Calculated properties

compound; space group; case; method; result
rhombohedral CuNO₃; R3̄c, #167; -; HSE; lowest Γ-point phonon frequency excluding acoustic modes (imaginary reported as negative) 70.19 1/cm
hexagonal GaPt₅; P6̄2m, #189; -; PET-OMat-S (machine-learned potential); lowest Γ-point phonon frequency excluding acoustic modes (imaginary reported as negative) 23.57 1/cm
trigonal S₂Se₄Ti₃; P3̄m1, #164; -; r2SCAN+rVV10; lowest Γ-point phonon frequency excluding acoustic modes (imaginary reported as negative) 24.89 1/cm
monoclinic CsI₂In; C2/c, #15; -; r²SCAN; "lowest Γ-point phonon frequency excluding acoustic modes (imaginary reported as negative) 18.52 1/cm; average high-frequency dielectric constant 3.695; polarization-averaged long-wavelength refractive index 1.922"
cubic Fe₃Mn; Pm3̄m, #221; -; MEAM (force field); lowest Γ-point phonon frequency excluding acoustic modes (imaginary reported as negative) 129.1 1/cm
orthorhombic AuCdCsSe₂; Cmme, #67; -0.75% biaxial strain in the (001) plane; GGA-PBEsol; "lowest Γ-point phonon frequency excluding acoustic modes (imaginary reported as negative) 31.53 1/cm; average high-frequency dielectric constant 6.066; polarization-averaged long-wavelength refractive index 2.463"
cubic CaH₆IrRb; F4̄3m, #216; -; GGA-PBEsol; "lowest Γ-point phonon frequency excluding acoustic modes (imaginary reported as negative) 99.42 1/cm; average high-frequency dielectric constant 3.813; polarization-averaged long-wavelength refractive index 1.953; birefringence Δn (ne − no) 0.000"
La3RuZn2; P4/mmm; -2.4% biaxial strain in the (001) plane; HSE; lowest Γ-point phonon frequency excluding acoustic modes (imaginary reported as negative) 51.10 1/cm
hexagonal MgSiZn; P6̄2m, #189; -; PET-OMAD-S (machine-learned potential); lowest Γ-point phonon frequency excluding acoustic modes (imaginary reported as negative) 103.8 1/cm
hexagonal H₂La₂SeTe; P6̄m2, #187; -; GGA-PBEsol; lowest Γ-point phonon frequency excluding acoustic modes (imaginary reported as negative) 93.18 1/cm
rhombohedral KS₂Sc; R3̄m, #166; -; r2SCAN+D3(BJ)-ATM; "lowest Γ-point phonon frequency excluding acoustic modes (imaginary reported as negative) 122.9 1/cm; average high-frequency dielectric constant 5.149; polarization-averaged long-wavelength refractive index 2.269; birefringence Δn (ne − no) -0.367"
HfRuRhGa; F-43m; +4.5% biaxial strain in the (001) plane; r²SCAN; lowest Γ-point phonon frequency excluding acoustic modes (imaginary reported as negative) 140.9 1/cm